formula  symmetry  case  experimental value  method  remark  surface electron affinity [eV]
silicon(IV) oxide (110)  Cc  O-terminated, with SiO beneath, from the bulk band edges  SiO2 (amorphous): surface electron affinity 0.9 eV (298 K)  HSE  -  4.49
rubidium cadmium bromide Rb4CdBr6  R-3c  (10-11) slab, Br-terminated, with 2 Rb beneath, from the bulk band edges  -  r2SCAN+rVV10  -  1.98
ZrTi2Se6  C2/m  sheet, 1 layer  -  HISS+SOC  doubtful: this k-mesh is coarse for a metal  5.17
ordered Cd0.5Hg0.5Te (001)  Pnma  6.0 Å thick layer  -  WC  -  4.03
Ga10Ba3GeO20 (010)  C2/m  terminated by 2 O, with 2 Ga beneath, from the bulk band edges  -  HSE  -  3.53
disodium manganese diphosphate (100)  P-1  O-terminated, with MnO beneath, from the bulk band edges  -  HSE  -  0.32
ScSbSe3  R3m  nanosheet, 1L  -  rev-vdW-DF2  doubtful  5.26
Cs2Al2O(PO4)2  P-1  (1-10) surface, ending in O over Cs and P, from the bulk band edges  -  r²SCAN  -  1.39
GaBa2SbS5 (011)  Pnma  BaS-terminated, with SbS2 beneath, from the bulk band edges  -  r2SCAN+rVV10  -  2.34
Cs2BaCd2Te4  C2/m  (010) surface, 7.1 Å film  -  GGA-PBEsol  -  2.85
Pt2ZrSe5Te  Cm  nanosheet, 3 layers thick  -  r2SCAN+D3(BJ)  doubtful  4.52
Ag2SrSiSe4 (010)  I222  terminated by 2 Se, with SrAg2Si beneath, from the bulk band edges  -  HSE  -  3.95
strontium vanadium oxide Sr3VO6  Cmc21  (110) slab, O-terminated, with Sr and O beneath, from the bulk band edges  -  r²SCAN  -  3.52
lithium ruthenium fluoride LiRuF6  R-3  (10-14) slab, F-terminated, with F beneath, from the bulk band edges  -  r²SCAN  -  7.18
CoZrF6  R-3m  (01-12) surface, ending in half a plane of F over CoZrF4, from the bulk band edges  -  r2SCAN+U  -  4.09
cadmium carbodiimide (01-12)  R-3m  N-terminated, with CdC beneath, from the bulk band edges  -  r²SCAN  -  2.48
Y3ScO6  Ia-3  (110) surface, ending in YO3 over 2 Y, from the bulk band edges  -  HSE  -  0.13
GaAgTeSe (11-1)  Cc  Ag-terminated, with Se beneath, from the bulk band edges  -  HSE  -  4.11
strontium tantalum molybdenum oxide Sr2TaMoO6  I4/m  (001) slab, TaMoO4-terminated, with Sr2O2 beneath, from the bulk band edges  -  r2SCAN+U  -  1.69
Sc4GeO8 (100)  C2/m  15.1 Å thick layer  -  r2SCAN+D3(BJ)-ATM  -  4.78